Calculated properties

Al2Te3 in No. 9 / r2SCAN+rVV10 / B0: 31 GPa
orthorhombic perovskite NaMnF3 / SCAN / B0: 71 GPa
YCu6O8 in No. 225 / r2SCAN+U / B0: 141 GPa
Au2RhSn in No. 123 / r²SCAN / B0: 160 GPa
Nb4Ir5Al in No. 123 / r²SCAN / B0: 272 GPa
Ca2IrPd3Ge4 in No. 115 / r²SCAN / B0: 111 GPa
TaNb3W2C3 in P3m1 / PET-MAD-S 1.6 (machine-learned potential) / B0: 254 GPa
Y5Pt2In in No. 140 / r²SCAN / B0: 66 GPa